First-principles data

FeIrO6Sc (space group P-31c, #163)
functional: r2SCAN+U
remark: without LO-TO splitting
maximum zone-center phonon frequency (no LO-TO splitting): 703 cm-1